The (100) surface plane of LiNpO4 in P2_1/c was studied in HSE06, with the vacuum from r²SCAN+rVV10, where its surface ionisation energy by HSE06 at the most stable face equals 6.53 eV and its surface electron affinity by HSE06 equals 3.36 eV.